Calculated properties

| compound | symmetry | method | remark | result |
|---|---|---|---|---|
| Sc4AlN5 | P3m1 | DFT-r2SCAN | - | total spin moment per formula unit 0.00 μB |
| CuBe2AlSe4 | Pc | DFT-r2SCAN | - | net magnetic moment 0.00 μB/formula unit |
| Ce3SbTe2 | P-3m1 | r²SCAN+rVV10 | the magnetic order is undecided | magnetic moment 0.97 μB per formula unit |
| Mn2VO6 | P4_2/mnm | r²SCAN+U | - | magnetic moment per formula unit 7.00 μB |
| VCoAs | Pnma | MS0 | other calculations of this phase find no net moment | total magnetic moment 0.98 μB/formula unit |
| Fe2NiPt | I-4m2 | DFT-PBE | - | magnetic moment 6.70 μB/formula unit |
| KSrTbWO6 | F-43m | DFT-r2SCAN | 4f moments left out | net moment 0.00 μB/formula unit |
| 2H-vanadium(IV) selenide | - | DFT-PBEsol | other calculations of this phase find no net moment | total magnetic moment 0.89 μB/formula unit |
| Y2Ni2O5 | Pmc2_1 | r²SCAN+U | - | total spin moment per formula unit 0.00 μB |
| Zn2Mn3CrO8 | C2/m | r²SCAN+rVV10 | - | total magnetic moment per formula unit 7.0 μB |
| Ta2MoCo3 | R-3m | DFT-PBE | - | magnetic moment per formula unit 0.00 μB |
| TlAgTeO3 | Iba2 | r²SCAN+rVV10 | - | total spin moment 0.00 μB per formula unit |